Calculated properties

tetragonal HfCaLi₂O₄ in I4̄m2; DFT (r2SCAN); unit-cell volume 187.7 Å³; number of atoms in the cell 16
Pb4PtS4Se in R-3m; hybrid DFT (HSE06); cell volume (hexagonal axes, 30 atoms) 728.1 Å³; volume per atom 24.27 Å³
trigonal dimagnesium titanate in P3̄m1; optB86b-vdW; cell volume V 159.5 Å³; number of formula units Z 2
cubic CaLi₂ in Fd3̄m; DFT (PBEsol); unit-cell volume 652.2 Å³; number of atoms in the cell 24
trigonal CdPb₂STe₂ in P3̄m1; DFT (PBEsol); unit cell volume 171.2 Å³; number of atoms in the cell 6; volume per atom 28.53 Å³
orthorhombic Ti₂ScKO₆ in Amm2; SevenNet-0 (machine-learned potential); volume of the unit cell (20 atoms) 244.9 Å³
trigonal Co₁₃Mn₂La₂Br₂ in P321; DFT (r2SCAN); unit cell volume (Z = 1) 323.6 Å³
monoclinic WMg₃O₆ in Pc; r2SCAN+U; unit cell volume 204.0 Å³; number of formula units Z 2
monoclinic Cd₂PbSe₃ in C2/c; DFT (PBEsol); unit cell volume 581.0 Å³; number of atoms in the cell 24; volume per atom 24.21 Å³
rhombohedral sulfur(VI) oxide in R3̄c; PET-MAD-S 1.6 (machine-learned potential); unit cell volume (hexagonal axes) 183.1 Å³; number of atoms in the cell 24; volume per atom 7.631 Å³
monoclinic Hg₃ZnCd₄Se₄Te₄ in Cm; Stillinger-Weber (force field); conventional cell volume 963.8 Å³; number of formula units Z 2; volume per atom 30.12 Å³
B1 yttrium monoantimonide; DFT (PBEsol); volume of the conventional unit cell 228.9 Å³; number of formula units Z 4; volume per atom 28.61 Å³
Sr3GaN3 in P63/m; r2SCAN+rVV10; unit cell volume (Z = 2) 265.0 Å³
triclinic Ti₂Al₂BiAgY₂O₁₂ in P1; MS2; unit cell volume (20 atoms) 216.8 Å³
tetragonal diiron phosphide in I4/mcm; SCAN+rVV10; unit cell volume (12 atoms) 129.2 Å³
Pt3Cd2Cu in P-3m1; DFT (r2SCAN); unit cell volume (Z = 1) 95.47 Å³; volume per atom 15.91 Å³
orthorhombic Mg₂CaS₃ in Immm; MS-B86bl; conventional cell volume (12 atoms) 240.4 Å³
rhombohedral IrBa in R3̄m; DFT (r2SCAN); cell volume (hexagonal axes, 12 atoms) 453.9 Å³
trigonal ordered Cs₀.₅Na₀.₅ZnP in P3̄m1; DFT (PBEsol); volume of the unit cell (6 atoms) 140.2 Å³
monoclinic cadmium metatantalate in C2/m; hybrid DFT (HSE06); conventional cell volume (Z = 2) 242.4 Å³
tetragonal GaAuRb₂F₆ in I4/mmm; hybrid DFT (HSE06); volume of the conventional unit cell (20 atoms) 360.0 Å³; volume per atom 18.00 Å³
trigonal Pt₈LaCa₃ in P3m1; DFT (r2SCAN); unit cell volume (Z = 1) 229.7 Å³; volume per atom 19.14 Å³
trirutile-type Al₂TeO₆; hybrid DFT (HSE06); conventional cell volume 172.3 Å³; number of atoms in the cell 18
OsOF3 in P212121; DFT (r2SCAN); cell volume (Z = 4) 243.0 Å³